Calculated properties

W₃Co₂₀B₆ [Fm3̄m, cubic] by r²SCAN → convex hull distance ΔE_hull 60 meV per atom, E_coh 5.48 eV/atom, total density of states (TDOS) at EF 0.78 per eV per atom, unrenormalised electronic heat capacity coefficient 53.7 mJ/(mol K²), calculated density 10.49 g/cm³, formation enthalpy with spin-orbit coupling -0.111 eV/atom
Sc6PtSn2 [P-62m] by r²SCAN → convex hull distance ΔE_hull 26 meV per atom, E_coh 4.81 eV/atom, total density of states (TDOS) at EF 0.73 per eV per atom, unrenormalised electronic heat capacity coefficient 15.39 mJ/(mol K²), calculated density 5.70 g/cm³, formation enthalpy with spin-orbit coupling -0.772 eV/atom
amorphous Ge-Se-Sb (34 at.% Se and 19 at.% Sb, balance Ge) by r2SCAN+rVV10 (remark: a learned potential made the glass) → vibrational entropy S_vib at 300 K 4.82 k_B per atom, zero-point vibrational energy 26.2 meV per atom
ZrNi₂As₂ [I4/mmm, tetragonal], in the ZrNi₂P₂ lattice by PBEsol+DMFT → γel 4.860 mJ/(mol K²)
GdSn₂₂SbO₄₈ [Cmm2, orthorhombic] by a learned potential, harmonic, on a structure that the potential relaxed and DFT didn't → upper-to-lower edge frequency ratio of the lowest phonon band gap (machine-learning potential, 1 if no gap) 1.19, zero-point energy from a machine-learned potential 73.4 meV per atom, harmonic lattice entropy at 298 K from ML force field phonons 1253 J/(mol K)
amorphous As-Se-Te-Ga (31 at.% Se, 24 at.% Te and 12 at.% Ga, balance As) by r2SCAN+rVV10 (remark: a learned potential made the glass) → vibrational entropy S_vib at 300 K 5.11 k_B per atom, zero-point vibrational energy 24.7 meV per atom
rock-salt TiN [Fm-3m] by r2SCAN with the coupling to phonons → r2SCAN Sommerfeld coefficient 3.36 mJ/(mol K²) [experimental value: Sommerfeld coefficient 2.5 mJ/(mol K²) (low-temperature specific heat)]
YCoIn2 [P2/m], double counting: fixed, bands: r2scan, kelvin: 600 by r2SCAN+DMFT at 600 K with a fixed double counting → percentage of magnetic-ion-derived states at the poorer edge of the DMFT gap Eg, reported as 0 if Eg is zero or set by a wide band 0.00 %, electronic heat capacity coefficient by DMFT 21.2 mJ/(mol K²)
TiTaCo₄Ni₂ [Pmm2, orthorhombic] by PBEsol+DMFT → γel 29.840 mJ/(mol K²)
Ac₃OsBr₃ [P2₁/m, monoclinic] by r2SCAN+rVV10 → convex hull distance ΔE_hull 7 meV per atom, E_coh 4.91 eV/atom, total density of states (TDOS) at EF 0.05 per eV per atom, unrenormalised electronic heat capacity coefficient 0.91 mJ/(mol K²), calculated density 7.18 g/cm³, formation enthalpy with spin-orbit coupling -1.373 eV/atom
Ni₆PtCu₅ [Immm, orthorhombic] by r²SCAN → convex hull distance ΔE_hull 85 meV per atom, E_coh 4.39 eV/atom, total density of states (TDOS) at EF 0.85 per eV per atom, unrenormalised electronic heat capacity coefficient 24.0 mJ/(mol K²), calculated density 10.59 g/cm³, formation enthalpy with spin-orbit coupling 0.029 eV/atom
Sc4Ir2CoNi [C2/m] by PBEsol+DMFT → γel 15.792 mJ/(mol K²)